r²SCAN predicts that the 121Sb Mössbauer spectrum of Er4Rh7Sb6 in Im-3m has an isomer shift against InSb (Sb) of 1.68 mm/s, a quadrupole coupling (Sb) of -3.87 mm/s, a field gradient Vzz (Sb) of 8.84 ×10²¹ V/m² and a field gradient's asymmetry (Sb) of 0.00.
r²SCAN predicts that the 121Sb Mössbauer spectrum of Ag7Au4Sb in C2/m has an isomer shift against InSb (Sb) of -2.14 mm/s, a quadrupole coupling (Sb) of 3.28 mm/s, a field gradient Vzz (Sb) of -7.47 ×10²¹ V/m² and a field gradient's asymmetry (Sb) of 0.69.
r2SCAN+rVV10 predicts that the 121Sb Mössbauer spectrum of CsCaSbI6 in P312 has an isomer shift against InSb (Sb) of -8.56 mm/s, a quadrupole coupling (Sb) of 0.29 mm/s, a field gradient Vzz (Sb) of -0.66 ×10²¹ V/m² and a field gradient's asymmetry (Sb) of 0.00.
r²SCAN gives the 121Sb Mössbauer spectrum of VSbS2 in C2/c an isomer shift against InSb (Sb) of -4.94 mm/s, a quadrupole coupling (Sb) of -11.54 mm/s, a field gradient Vzz (Sb) of 26.3 ×10²¹ V/m² and a field gradient's asymmetry (Sb) of 0.07.
r2SCAN+rVV10 predicts that the 121Sb Mössbauer spectrum of Y6Sb2PTe3 in C2/m has an isomer shift against InSb (Sb) of 1.68 mm/s, a quadrupole coupling (Sb) of -0.81 mm/s, a field gradient Vzz (Sb) of 1.85 ×10²¹ V/m² and a field gradient's asymmetry (Sb) of 0.92.
r²SCAN predicts that the 121Sb Mössbauer spectrum of Ag3Sb in Pmmn has an isomer shift against InSb (Sb) of -1.17 mm/s, a quadrupole coupling (Sb) of -1.20 mm/s, a field gradient Vzz (Sb) of 2.73 ×10²¹ V/m² and a field gradient's asymmetry (Sb) of 0.05.
r2SCAN+rVV10 predicts that the 121Sb Mössbauer spectrum of Ba8SbP3Br4 in R-3m has an isomer shift against InSb (Sb) of 1.16 mm/s, a quadrupole coupling (Sb) of -2.31 mm/s, a field gradient Vzz (Sb) of 5.27 ×10²¹ V/m² and a field gradient's asymmetry (Sb) of 0.00.
r²SCAN predicts that the 121Sb Mössbauer spectrum of Zr2SbAs in R3m has an isomer shift against InSb (Sb) of 1.34 mm/s, a quadrupole coupling (Sb) of 0.75 mm/s, a field gradient Vzz (Sb) of -1.70 ×10²¹ V/m² and a field gradient's asymmetry (Sb) of 0.00.